DFT results

Task: estimate the PET-OMAD-S (machine-learned potential) result for rhombohedral Ti2InS [R3m].
Answer: conventional cell volume (hexagonal axes, 12 atoms) 206.3 Å³

Q: What does HSE06 hybrid DFT give for CaB2O4 [Pbcn]?
A: The unit cell volume is 312.2 Å³ and the number of formula units Z is 4.

Task: estimate the r²SCAN+rVV10 result for triclinic C15H8Br2N2 [P-1].
Answer: volume of the unit cell 648.0 Å³ and number of atoms in the cell 54

Q: What does r2SCAN meta-GGA give for tetragonal Mg3Hf3Os2In2 [P4/mmm]?
A: The unit cell volume (10 atoms) is 205.2 Å³.

Q: What does DFT-LDA give for monoclinic CdZn2Te3 [Cc]?
A: The unit-cell volume (Z = 4) is 707.3 Å³.

Task: estimate the r2SCAN meta-GGA result for orthorhombic Ti3MoIr2 [Cmmm].
Answer: conventional cell volume 179.5 Å³ and number of formula units Z 2

Q: What does r²SCAN+rVV10 give for orthorhombic Cs3LuAs2 [Ibam]?
A: The unit cell volume is 983.3 Å³, the number of atoms in the cell is 24 and the volume per atom is 40.97 Å³.

Q: What does GGA-PBEsol give for tetragonal MgHg2ZnTe4 [P-4m2]?
A: The unit cell volume is 259.5 Å³ and the number of formula units Z is 1.